CsPbBr2Cl [Pnma] by r2SCAN+rVV10 → E_f -1.59 eV per atom
Ag2ZnGeS4 [Pmn21] by r²SCAN → E_f -0.47 eV per atom [measured: Ag2ZnGeS4 (phase not stated): formation enthalpy -449.2 kJ/mol (298.15 K, from equilibrium with GeS, GeS2 and ZnS, extrapolated from about 500 K, EMF of galvanic cells)]
Ta2NbCN2 [P-6m2] by r²SCAN → DOS near E_F (about ±0.2 eV) 0.390 states/eV per atom, direction-averaged ω_p 3.945 eV, unscreened plasma energy in the basal plane 4.675 eV, c-axis unscreened plasma energy 1.726 eV, (ρλ)_avg over directions 14.82 10⁻¹⁶ Ω m², ab-plane ρ × λ 10.54 10⁻¹⁶ Ω m²
Ra2IF3 [P-3m1] by r²SCAN → average volume per atom 25.8 Å³ per atom
Na2YAuO3 [P4/mmm] by HSE06 → calculated electronic band gap 2.04 eV
YAlN2 [P3m1], biaxial ε_∥ = -3%, (0001) plane by PBEsol → hole effective mass m_h* harmonically averaged over directions 1.038 mₑ, Voigt–Reuss–Hill shear modulus 30.54 GPa, E_Hill 85.88 GPa, single-crystal elastic constant C11 224.7 GPa, single-crystal elastic constant C12 99.90 GPa
Li5H4F [R3m] by r²SCAN → D_calc 0.97 g/cm³, energy above the convex hull of competing phases 41 meV/atom, atomization energy per atom 2.78 eV per atom
Hf5C2N3(110) surface [I4/mmm], slab thickness = 9.1 Å by PBE → calculated electronic band gap 0.00 eV
BNO4 [I-4] by PET-OMAD-S (machine-learned potential) → average volume per atom 8.1 Å³ per atom
lautite (CuAsS) [Pnma] by r2SCAN+D4 → magnetic moment per atom 0.00 Bohr magnetons per atom
BeV4O8 [F-43m] by r2SCAN+U → highest magnetic moment on any atom 1.12 Bohr magnetons, magnetization 0.00 T, energetic preference for ferromagnetism over the lowest-lying alternative ordering -9 meV per magnetic atom
EuIn2 [P63/mmc] by r²SCAN → bulk modulus 44 GPa